First-principles data

| crystal | space group | functional | r2SCAN Sommerfeld coefficient [mJ/(mol K²)] |
|---|---|---|---|
| cubic YScS2 | Fd-3m | r2SCAN with the coupling to phonons | 8.07 |
| monoclinic Th2RhAu | P21/m | r2SCAN with the coupling to phonons | 9.61 |
| Heusler MgNi2In | - | r2SCAN with the coupling to phonons | 6.49 |
| rhombohedral AgCdAl8 | R3m | r2SCAN with the coupling to phonons | 9.44 |
| tetragonal AuTl2 | I4/mcm | r2SCAN with the coupling to phonons | 4.71 |
| cubic ZrTiTc2 | Fm-3m | r2SCAN with the coupling to phonons | 10.69 |
| SrPtBi | Pnma | r2SCAN with the coupling to phonons | 5.26 |
| Ag3Ga | Pmmn | r2SCAN with the coupling to phonons | 4.10 |
| tetragonal Cu3Tl2In2Ga8 | I4/mmm | r2SCAN with the coupling to phonons | 23.11 |
| tetragonal PbThSe | P4/nmm | r2SCAN with the coupling to phonons | 2.85 |
| tetragonal Zr3Zn | I4/mmm | r2SCAN with the coupling to phonons | 6.37 |
| orthorhombic Ba3SrPb3Si | Imm2 | r2SCAN with the coupling to phonons | 6.27 |
| Hf3Zr3RuIn2 | P-62m | r2SCAN with the coupling to phonons | 44.98 |
| tetragonal Hf3Si2 | P4/mbm | r2SCAN with the coupling to phonons | 10.79 |
| orthorhombic LaGeH | Cmcm | r2SCAN with the coupling to phonons | 1.30 |
| tetragonal YAu2 | I4/mmm | r2SCAN with the coupling to phonons | 2.96 |
| rhombohedral ScTiN2 | R-3m | r2SCAN with the coupling to phonons | 4.52 |
| tetragonal RhPb2 | I4/mcm | r2SCAN with the coupling to phonons | 5.29 |
| trigonal LiMg4Sn2B6 | P-3m1 | r2SCAN with the coupling to phonons | 13.52 |
| hexagonal YScB4 | P6/mmm | r2SCAN with the coupling to phonons | 5.50 |
| monoclinic RuRhAs2 | P21/m | r2SCAN with the coupling to phonons | 2.94 |
| CrB-type HfPt | - | r2SCAN with the coupling to phonons | 2.40 |
| fluorite-type rhodium dihydride | - | r2SCAN with the coupling to phonons | 2.37 |
| orthorhombic Ba3SrSn3Si | Amm2 | r2SCAN with the coupling to phonons | 6.41 |